Computed values

Ca2CuAg3 (#69) was studied in DFT (r2SCAN), where its formation energy equals -0.19 eV/atom.
Within DFT (r2SCAN), ScGa3N4 (#8) (at 600 K) is found to have a median free path (heat carriers) of 60 nm, a median speed (heat carriers) of 3.5 km/s and a median lifetime (heat carriers) of 16 ps.
Within DFT (r2SCAN), Dy on GaAs(110) is found to have an interface energy of -5.00 J/m².
CrGeO3 (#162) was studied in DFT (r2SCAN), where its net magnetic moment equals 0.00 μB/atom.